Simulation summary

We ran DFT-LDA on LaCuAs in P63/mmc and found that its unit cell volume (Z = 2) is 121.8 Å³. When ordered Mg0.5Cd0.5Pd in I4/mmm is calculated with r2SCAN meta-GGA, the unit cell volume (8 atoms) is 130.6 Å³ and the volume per atom is 16.33 Å³. We ran PET-OMat-S+D3(BJ) (machine-learned potential) on CsLuTe2 in R-3m and found that its unit cell volume (hexagonal axes) is 445.3 Å³ and its number of formula units Z is 3. When TiNb2Re in Fm-3m is calculated with r2SCAN meta-GGA, the unit cell volume (Z = 4) is 264.8 Å³. When Li2AgSbO4 in P-6m2 is calculated with DFT (PBEsol), the unit cell volume is 102.3 Å³ and the number of atoms in the cell is 8. We ran SevenNet-l3i5 (machine-learned potential) on Nb4Co3Rh in Fmm2 and found that its unit cell volume is 475.7 Å³, its number of formula units Z is 4 and its volume per atom is 14.87 Å³. When Hf2CSn in R-3m is calculated with optB86b-vdW, the unit cell volume (hexagonal axes, Z = 3) is 208.8 Å³. When Ga2MoO6 in P6_3/mmc is calculated with r2SCAN meta-GGA, the unit cell volume is 474.5 Å³ and the number of atoms in the cell is 36. When AlBAs2 in Amm2 is calculated with PBE+D3(BJ), the unit cell volume is 498.7 Å³ and the number of atoms in the cell is 24. When NaLiS in F-43m is calculated with DFT (PBEsol), the unit cell volume is 232.8 Å³ and the number of atoms in the cell is 12. We ran HSE06 hybrid DFT on Li3N in P6/mmm and found that its unit cell volume (4 atoms) is 43.04 Å³ and its volume per atom is 10.76 Å³. When CsLaCl4 in R-3m is calculated with WC, the unit cell volume (hexagonal axes, 18 atoms) is 586.3 Å³. When Mn2In3 in P4/m is calculated with PET-OMat-S (machine-learned potential) (remark: not the ground state), the unit cell volume is 194.8 Å³ and the number of formula units Z is 2. When CaCoN in P4_2/mmc is calculated with r2SCAN meta-GGA, the unit cell volume is 89.34 Å³, the number of atoms in the cell is 6 and the volume per atom is 14.89 Å³. When CsTaCl3 in P6_3/mmc is calculated with DFT (PBEsol) (remark: doubtful: the cells may be in different spin or electronic states, so their differences needn't come from the stated change), the unit cell volume (10 atoms) is 262.4 Å³. When cubic perovskite BaSnO3 is calculated with DFT (PBEsol), the unit cell volume is 70.19 Å³ and the number of atoms in the cell is 5.